Computed values

[r2SCAN] orthorhombic Ti8CN3 (Cmmm, #65): cell volume V (Z = 2) = 299.3 Å³
[MACE-MPA-0 (machine-learned potential)] HfWO5 (I4mm): unit cell volume (Z = 2) = 279.5 Å³, volume per atom = 19.97 Å³
[r2SCAN] monoclinic Cs3Mn3GaAsF9 (P2, #3): unit cell volume = 578.7 Å³, number of atoms in the cell = 34
[SevenNet-l3i5+D3(BJ) (machine-learned potential)] monoclinic Cs3BrI2 (C2/m, #12): volume of the unit cell = 1080 Å³, number of formula units Z = 4
[HSE06] orthorhombic Au-Ga compound AuGa (Pnma, #62) (remark: doubtful: it relaxed to a cell whose proportions differ from the given one's by over 8%): volume of the unit cell = 142.2 Å³, number of atoms in the cell = 8, volume per atom = 17.77 Å³
[PBEsol] monoclinic palladium silver fluoride PdAgF4 (C2/m, #12): cell volume = 173.3 Å³, number of formula units Z = 2
[MACE-MPA-0 (machine-learned potential)] triclinic Sn2SiGe3Se12 (P1, #1): unit cell volume (Z = 1) = 532.5 Å³, volume per atom = 29.58 Å³
[MS-PBEl] tetragonal ZrWGe2Si2 (P4mm, #99): unit cell volume (Z = 1) = 93.72 Å³